Within r2SCAN with HSE06 band edges, As on S's site in InPS4 [I-4] is found to have an E_ZPL (hole capture, initial charge -1) of 1.91 eV, a reorganization energy for hole capture by the q = -1 defect of 0.40 eV, an avg. phonon energy (h⁺ capture at q = -1) of 39 meV, a lower bound on the Huang–Rhys factor S for hole capture in charge state -1 of 10.2, a ΔE_b (classical, nonradiative hole capture, q = -1) of 1.39 eV and an emission peak energy for radiative hole capture in charge state -1 of 1.50 eV.